DFT results

Calculations on Mg₃Y₂Lu₂Co₂ intermetallic in P2/m, No. 10 with optPBE-vdW yield a density of states within about 0.4 eV of the Fermi level of 0.891 states/eV per atom.

With r²SCAN, we obtain for Y₈SiAs₄S₃ in R-3m, No. 166 a density of states within about 0.4 eV of the Fermi level of 0.224 states/eV per atom.

With r2SCAN+rVV10+SOC, we obtain for HfTi2V6Mn3 in Immm (-3.6% biaxial strain in the (001) plane, other dimensions held) a density of states within about 0.4 eV of the Fermi level of 0.918 states/eV per atom.

With r²SCAN, we obtain for Ti₃Bi intermetallic in P6₃/mmc, No. 194 a density of states within about 0.4 eV of the Fermi level of 1.288 states/eV per atom and a highest zone-centre vibration of the computed cell of 253.8 cm⁻¹.

With r2SCAN+SOC, we obtain for a palladium substitutional on molybdenum (Pd(Mo)) in Mo₃Ir intermetallic in Pm-3n, No. 223 (1/24 substitution) a density of states within about 0.4 eV of the Fermi level of 0.897 states/eV per atom.

Calculations on Mg₂ScNi₉ intermetallic in R-3m, No. 166 (under biaxial strain of +2% in the (0001) plane, other dimensions fixed) with r²SCAN yield a density of states within about 0.4 eV of the Fermi level of 0.917 states/eV per atom, a spin polarisation near the Fermi level of -41.93 %, a largest spin moment on one atom of 0.406 μB, an energy relative to the unstrained cell of 10.44 meV/atom and a mean in-plane stress, positive in tension of 6.545 GPa.

Calculations on SnPbS₄ (tin lead sulfide) in I422, No. 97 with SOGGA yield a density of states within about 0.4 eV of the Fermi level of 0.063 states/eV per atom.

Calculations on a gold substitutional on copper (Au(Cu)) in WPt₆Cu intermetallic in P4/mmm, No. 123 (1/4 substitution) with r2SCAN+rVV10 yield a density of states within about 0.4 eV of the Fermi level of 0.671 states/eV per atom.

Calculations on WIr₈ intermetallic in I4/mmm, No. 139 with r2SCAN+SOC yield a density of states within about 0.4 eV of the Fermi level of 0.745 states/eV per atom.

With LDA, we obtain for a magnesium substitutional on indium (Mg(In)) (2-fold site) in In₂SnBi₂ intermetallic in C2/m, No. 12 (1/12 substitution) (remark: doubtful) a density of states within about 0.4 eV of the Fermi level of 0.448 states/eV per atom.

With BEEF-vdW, we obtain for a bismuth substitutional on antimony (Bi(Sb)) in Ni₂AuInSb (nickel gold indium antimonide) in P3m1, No. 156 (1/6 substitution) a density of states within about 0.4 eV of the Fermi level of 0.480 states/eV per atom.

Calculations on Sc3Hf5N8 in R-3m with HSE12s yield a density of states within about 0.4 eV of the Fermi level of 0.216 states/eV per atom.

Calculations on Hf₅W intermetallic in Cmmm, No. 65 with r2SCAN-L yield a density of states within about 0.4 eV of the Fermi level of 1.099 states/eV per atom.

With HISS, we obtain for Au substituting for Pd (next to 10 Pd and 2 Sn) in Pd5Sn in R32 (1 in 20) a density of states within about 0.4 eV of the Fermi level of 0.353 states/eV per atom.

Calculations on Pt₄NiAu intermetallic in P4/mmm, No. 123 with r²SCAN yield a density of states within about 0.4 eV of the Fermi level of 0.884 states/eV per atom, a spin polarisation near the Fermi level of -17.82 % and a largest spin moment on one atom of 1.069 μB.

With HISS, we obtain for AgCuCoSn intermetallic in Pmmm, No. 47 a density of states within about 0.4 eV of the Fermi level of 0.350 states/eV per atom.